Within r²SCAN, Ag₂HgSnS₃Se [Cm, no. 8] is found to have a shortest Sn–neighbor distance in the first coordination shell of 2.423 Å and a first-shell Sn bond distance (max.) of 2.553 Å.